First-principles data

- Mg30CoAlO32 (#123): r²SCAN+U number of 3d electrons per cobalt atom in filled states 7.9, centroid of the occupied Co 3d PDOS (E_VBM = 0) -0.86 eV, number of 3p electrons per aluminum atom in filled states 0.7, centroid of the occupied Al 3p PDOS (E_VBM = 0) -6.99 eV, number of 2p electrons per oxygen atom in filled states 5.5, centroid of the occupied O 2p PDOS (E_VBM = 0) -5.17 eV
- MoNiP (#189), (10-10) face, terminated by Mo over P: r²SCAN outward relaxation of surface Mo atoms relative to the slab center -0.20 Å
- KAtBr2 (#166): r²SCAN+rVV10 shifted to the HSE06 gap static refractive index n(0) 1.82, electronic contribution to the dielectric constant 3.31, index of refraction n for 589 nm light 1.90, long-wavelength Δn 0.641, optical birefringence at 589 nm 0.784, E_onset (direct absorption, α = 1/μm) 3.12 eV
- NaTlRuF6 (#149): r²SCAN hole effective mass in the ab plane 15 m_0, effective mass of holes in the c direction 10 m_0
- CaLaCuTe3 (#11): HSE03 calculated Eg^dir 0.990 eV
- BaPd4BiAs2 (#123): r²SCAN unscreened free-electron (Drude) plasma energy 4.42 eV, unscreened plasma energy (minimum over polarisation directions) 1.77 eV, lowest-energy plasmon 11.23 eV, −Re(ε)/Im(ε) at a wavelength of 633 nm 0.84, total solar absorptance of an opaque surface 41 %, visible transmittance T_vis at a film thickness of 10 nm 44 %
- ordered Cs0.5Rb0.5VP2 (#216): r²SCAN frequency of the lowest Γ-point optical mode (negative values denote imaginary frequencies) 15.79 1/cm
- Hf6FeAl2 (#189): r²SCAN shear elastic modulus 65 GPa, Young modulus 164 GPa
- AgCd2InSe4 (#121), vanadium-on-In substitution: r²SCAN+rVV10 with HSE06 band edges number of unpaired electrons (q = +1) 1, number of unpaired electrons (q = 0) 2
- tetragonal GeO2, Ga–Al complex (Ga_{Ge}–Al_{Ge}): PBE0 (remark: the host may rearrange around Al_Ge–Ga_Ge(+1)) (0/+) charge transition level above the VBM 0.41 eV
- Ti2CoCu (Fm-3m): r²SCAN R at λ = 450 nm 46 %, R at λ = 550 nm 44 %, R at λ = 633 nm 44 %, R at λ = 650 nm 43 %
- double perovskite Ba2MgMoO6: AFQMC on cohesion (with the RPA's size correction) AFQMC cohesive energy 5.72 eV atom⁻¹, fraction of the cohesive energy due to electron correlation 46 %
- ReSSe (F-43m): HSE06 electron band mass 0.41 m_0
- SrSnGeO5 (#15), Bi-on-Ge substitution, 1 in 4: vdW-DF (remark: doubtful: it includes the strain energy of another functional's geometry) ΔE_sub 3.48 eV
- Zr2AgIn (#139), Mg-on-In substitution, 1 in 8: HSE06 density of states N(E) averaged over approximately EF ± 0.4 eV 0.796 states/eV per atom
- ordered YAgSe0.75S0.25Te (#6): r²SCAN harmonic mean of the directional hole effective masses 0.843 m_0